G0W0+BSE predicts that SbRhF6 [R-3] has an energy of the first bright exciton of 3.099 eV.